{"formula": "monoclinic CsPuGeTe3", "sg": "P21/m, #11", "xc": "r2SCAN+rVV10", "energy above the convex hull [meV/atom]": 36, "atomisation energy per atom [eV per atom]": 3.65, "theoretical density [g/cc]": 5.84, "formation energy E_f calculated with spin–orbit coupling (SOC) [eV per atom]": -0.958}
{"formula": "amorphous Sb0.51Te0.38Ge0.11", "xc": "r2SCAN with HSE06's shift", "remark": "a learned potential made the glass", "n (λ = 1550 nm)": 5.899}
{"formula": "I4/mcm CuAl2(110) on Pnnm RuP2(101)", "xc": "r2SCAN+rVV10", "shortest distance across the interface [Å]": 2.31, "dipole potential step across the interface [eV]": -0.33}
{"formula": "rhombohedral BaHf4S8", "sg": "R-3m, #166", "case": "(01-12) surface plane, 2 S termination above 2 Hf", "xc": "r2SCAN+rVV10", "E_vac − EF [eV]": 4.6}
{"formula": "tetragonal LuMn2Sn2", "sg": "I4/mmm, #139", "case": "biaxially strained by -3% in the (100) plane", "xc": "MACE-MPA-0 (machine-learned potential)", "remark": "not the ground state", "cell volume per atom [A^3/atom]": 20}
{"formula": "Ge", "sg": "P43212", "case": "-1.5% biaxial strain in the (001) plane", "xc": "Tersoff (force field)", "strain-induced change in total energy [meV/atom]": 3.305, "average in-plane stress (tensile positive) [GPa]": -1.638}
{"formula": "orthorhombic Y2AlSn2", "sg": "Immm, #71", "xc": "r2SCAN meta-GGA", "G [GPa]": 37.1, "Young's modulus [GPa]": 94.6, "Poisson's ratio σ": 0.28, "theoretical density [g/cc]": 5.78, "modulus of hydrostatic compression [GPa]": 69.9, "Ranganathan–Ostoja-Starzewski anisotropy index": 0.46}
{"formula": "cubic thallium vanadium sulfide (Tl3VS4)", "sg": "I-43m, #217", "xc": "r2SCAN and r2SCAN+rVV10", "highest linear electro-optical (Pockels) coefficient [pm/V]": 1.77, "largest product of the cubed refractive index and the Pockels coefficient [pm/V]": 36.0, "maximum n³r/ε with ε along the applied field [pm/V]": 1.86, "refractive index": 2.729}